DFT results

According to DFT (r2SCAN), tetragonal HfNb₂O₆ (P4₂/mnm) has a total magnetic moment of 0.00 μB/formula unit.
According to DFT (PBE), EuTiO3 (Pm-3m) (remark: other calculations of this phase find no net moment) has a total magnetic moment of 6.87 μB/formula unit.
At the DFT (r2SCAN) level, orthorhombic SiC₂ (silicon dicarbide) (Pna2₁) shows a total magnetic moment of 0.00 μB/formula unit.
At the r2SCAN+U level, La2NiO5 (C2/m) shows a total magnetic moment of 0.00 μB/formula unit.